r2SCAN run on monoclinic Ca₃Np₂PuN₆ in C2/m finished: energy above hull = 0.0 meV/atom, cohesive energy = 5.41 eV/atom, states at Fermi level = 0.31 per eV per atom, unenhanced Sommerfeld coefficient = 8.8 mJ/(mol K²), density = 8.44 g/cm³, formation energy with spin-orbit coupling = -1.521 eV/atom
r2SCAN run on orthorhombic Ti₂Pd₈Ge in Immm finished: energy above hull = 76 meV/atom, cohesive energy = 4.73 eV/atom, states at Fermi level = 0.40 per eV per atom, unenhanced Sommerfeld coefficient = 10.3 mJ/(mol K²), density = 10.08 g/cm³
r2SCAN run on Pd7Au3In in P1 finished: energy above hull = 6 meV/atom, cohesive energy = 4.00 eV/atom, states at Fermi level = 0.42 per eV per atom, unenhanced Sommerfeld coefficient = 10.9 mJ/(mol K²), density = 13.71 g/cm³, formation energy with spin-orbit coupling = -0.248 eV/atom
r2SCAN run on tetragonal Mg₅Rh₂ZnIn₂ in P4/mbm finished: energy above hull = 114 meV/atom, cohesive energy = 2.84 eV/atom, states at Fermi level = 0.41 per eV per atom, unenhanced Sommerfeld coefficient = 9.7 mJ/(mol K²), density = 5.47 g/cm³
r2SCAN run on tetragonal ordered Ta₀.₇₅Nb₀.₂₅Mo in P4/mmm finished: energy above hull = 3 meV/atom, cohesive energy = 6.78 eV/atom, states at Fermi level = 0.57 per eV per atom, unenhanced Sommerfeld coefficient = 2.68 mJ/(mol K²), density = 12.72 g/cm³, formation energy with spin-orbit coupling = -0.184 eV/atom
r2SCAN run on tetragonal ZrMnGa₂ in P4/mmm finished: energy above hull = 55 meV/atom, cohesive energy = 4.10 eV/atom, states at Fermi level = 0.40 per eV per atom, unenhanced Sommerfeld coefficient = 3.76 mJ/(mol K²), density = 7.03 g/cm³
r2SCAN run on tetragonal HfMoN in P4/nmm finished: energy above hull = 35 meV/atom, cohesive energy = 6.87 eV/atom, states at Fermi level = 0.35 per eV per atom, unenhanced Sommerfeld coefficient = 2.46 mJ/(mol K²), density = 12.15 g/cm³, formation energy with spin-orbit coupling = -1.273 eV/atom
r2SCAN run on orthorhombic Zr₃N in Cmme finished: energy above hull = 62 meV/atom, cohesive energy = 6.44 eV/atom, states at Fermi level = 0.58 per eV per atom, unenhanced Sommerfeld coefficient = 5.48 mJ/(mol K²), density = 6.61 g/cm³
r2SCAN run on TiMoGaC in P-3m1 finished: energy above hull = 68 meV/atom, cohesive energy = 5.71 eV/atom, states at Fermi level = 0.27 per eV per atom, unenhanced Sommerfeld coefficient = 2.56 mJ/(mol K²), density = 7.00 g/cm³
r2SCAN run on Rh3Bi2Se2 in C2/m finished: energy above hull = 41 meV/atom, cohesive energy = 4.07 eV/atom, states at Fermi level = 0.41 per eV per atom, unenhanced Sommerfeld coefficient = 6.79 mJ/(mol K²), density = 9.89 g/cm³, formation energy with spin-orbit coupling = -0.319 eV/atom
r2SCAN run on tetragonal ScNbAs in P4/nmm finished: energy above hull = 88 meV/atom, cohesive energy = 5.42 eV/atom, states at Fermi level = 0.47 per eV per atom, unenhanced Sommerfeld coefficient = 3.36 mJ/(mol K²), density = 6.38 g/cm³
r2SCAN run on hexagonal Y₃RhPd₂Sn₃ in P-62m finished: energy above hull = 0.0 meV/atom, cohesive energy = 4.97 eV/atom, states at Fermi level = 0.38 per eV per atom, unenhanced Sommerfeld coefficient = 8.10 mJ/(mol K²), density = 8.09 g/cm³, formation energy with spin-orbit coupling = -0.995 eV/atom
r2SCAN run on Hf5Zn3 in P4/mmm finished: energy above hull = 2 meV/atom, cohesive energy = 4.74 eV/atom, states at Fermi level = 0.58 per eV per atom, unenhanced Sommerfeld coefficient = 10.96 mJ/(mol K²), density = 11.86 g/cm³, formation energy with spin-orbit coupling = -0.212 eV/atom
r2SCAN run on orthorhombic Nb₃Rh₂Ir₃ in Immm finished: energy above hull = 62 meV/atom, cohesive energy = 6.98 eV/atom, states at Fermi level = 0.74 per eV per atom, unenhanced Sommerfeld coefficient = 14.00 mJ/(mol K²), density = 14.38 g/cm³, formation energy with spin-orbit coupling = -0.538 eV/atom
r2SCAN run on Cs4AgAuF in P21/m finished: energy above hull = 88 meV/atom, cohesive energy = 2.25 eV/atom, states at Fermi level = 0.68 per eV per atom, unenhanced Sommerfeld coefficient = 11.13 mJ/(mol K²), density = 4.10 g/cm³, formation energy with spin-orbit coupling = -0.821 eV/atom
r2SCAN run on monoclinic Ti₈CuBi₂ in C2/m finished: energy above hull = 62 meV/atom, cohesive energy = 4.28 eV/atom, states at Fermi level = 0.69 per eV per atom, unenhanced Sommerfeld coefficient = 17.9 mJ/(mol K²), density = 7.26 g/cm³, formation energy with spin-orbit coupling = -0.083 eV/atom
r2SCAN run on monoclinic NaRuO₂ in C2/m finished: energy above hull = 62 meV/atom, cohesive energy = 4.57 eV/atom, states at Fermi level = 0.11 per eV per atom, unenhanced Sommerfeld coefficient = 1.04 mJ/(mol K²), density = 6.02 g/cm³
r2SCAN run on orthorhombic SrYCuSi₃ in Fmmm finished: energy above hull = 51 meV/atom, cohesive energy = 4.59 eV/atom, states at Fermi level = 0.39 per eV per atom, unenhanced Sommerfeld coefficient = 5.52 mJ/(mol K²), density = 4.39 g/cm³
r2SCAN run on monoclinic Sr₄Ga₂Si₅ in P2/m finished: energy above hull = 114 meV/atom, cohesive energy = 3.69 eV/atom, states at Fermi level = 0.32 per eV per atom, unenhanced Sommerfeld coefficient = 8.4 mJ/(mol K²), density = 3.82 g/cm³
r2SCAN run on tetragonal SrY₂Au₂ in P4/mbm finished: energy above hull = 123 meV/atom, cohesive energy = 4.03 eV/atom, states at Fermi level = 0.93 per eV per atom, unenhanced Sommerfeld coefficient = 11.00 mJ/(mol K²), density = 8.08 g/cm³, formation energy with spin-orbit coupling = -0.681 eV/atom
r2SCAN run on tetragonal Ca₂Pd₄BiSb₃ in P-4m2 finished: energy above hull = 44 meV/atom, cohesive energy = 3.76 eV/atom, states at Fermi level = 0.37 per eV per atom, unenhanced Sommerfeld coefficient = 8.6 mJ/(mol K²), density = 7.75 g/cm³, formation energy with spin-orbit coupling = -0.694 eV/atom
r2SCAN run on cubic NbFeCoAl in F-43m finished: energy above hull = 14 meV/atom, cohesive energy = 5.19 eV/atom, states at Fermi level = 0.29 per eV per atom, unenhanced Sommerfeld coefficient = 2.76 mJ/(mol K²), density = 7.39 g/cm³
r2SCAN run on monoclinic TiPt₆Cu₃ in P2₁/m finished: energy above hull = 39 meV/atom, cohesive energy = 5.49 eV/atom, states at Fermi level = 0.53 per eV per atom, unenhanced Sommerfeld coefficient = 12.5 mJ/(mol K²), density = 16.46 g/cm³, formation energy with spin-orbit coupling = -0.426 eV/atom
r2SCAN run on Ca8Rh2Zn in Cm finished: energy above hull = 68 meV/atom, cohesive energy = 2.85 eV/atom, states at Fermi level = 0.57 per eV per atom, unenhanced Sommerfeld coefficient = 14.7 mJ/(mol K²), density = 2.95 g/cm³
r2SCAN run on V4W3 in I4/mmm finished: energy above hull = 17 meV/atom, cohesive energy = 6.14 eV/atom, states at Fermi level = 1.03 per eV per atom, unenhanced Sommerfeld coefficient = 17.01 mJ/(mol K²), density = 12.48 g/cm³, formation energy with spin-orbit coupling = -0.046 eV/atom
r2SCAN run on Pd6CuAl2 in P42/mnm finished: energy above hull = 16 meV/atom, cohesive energy = 4.56 eV/atom, states at Fermi level = 0.38 per eV per atom, unenhanced Sommerfeld coefficient = 8.10 mJ/(mol K²), density = 9.86 g/cm³
r2SCAN run on monoclinic K₂CrRh₂S₆ in C2/m finished: energy above hull = 35 meV/atom, cohesive energy = 4.00 eV/atom, states at Fermi level = 0.50 per eV per atom, unenhanced Sommerfeld coefficient = 13.1 mJ/(mol K²), density = 3.70 g/cm³
r2SCAN run on orthorhombic CaBiMgO₄ in Imma finished: energy above hull = 141 meV/atom, cohesive energy = 4.64 eV/atom, states at Fermi level = 0.23 per eV per atom, unenhanced Sommerfeld coefficient = 3.85 mJ/(mol K²), density = 5.57 g/cm³, formation energy with spin-orbit coupling = -2.079 eV/atom
r2SCAN run on tetragonal SrAu₂Zn₄ in P4₂/mnm finished: energy above hull = 8 meV/atom, cohesive energy = 2.50 eV/atom, states at Fermi level = 0.33 per eV per atom, unenhanced Sommerfeld coefficient = 5.39 mJ/(mol K²), density = 9.43 g/cm³, formation energy with spin-orbit coupling = -0.438 eV/atom
r2SCAN run on orthorhombic Y₆Zn₂Ga in Immm finished: energy above hull = 51 meV/atom, cohesive energy = 3.70 eV/atom, states at Fermi level = 0.77 per eV per atom, unenhanced Sommerfeld coefficient = 16.38 mJ/(mol K²), density = 5.08 g/cm³
r2SCAN run on Sc2ZrPt3 in Cmmm finished: energy above hull = 90 meV/atom, cohesive energy = 6.32 eV/atom, states at Fermi level = 0.73 per eV per atom, unenhanced Sommerfeld coefficient = 10.26 mJ/(mol K²), density = 11.72 g/cm³, formation energy with spin-orbit coupling = -1.167 eV/atom
r2SCAN run on monoclinic Sr₂PtAu₂ in C2/m finished: energy above hull = 44 meV/atom, cohesive energy = 4.03 eV/atom, states at Fermi level = 0.31 per eV per atom, unenhanced Sommerfeld coefficient = 3.60 mJ/(mol K²), density = 9.52 g/cm³, formation energy with spin-orbit coupling = -0.786 eV/atom